cubic Ca6Pb2N (Fm-3m, #225) by r²SCAN => DOS at EF 0.002 per eV per atom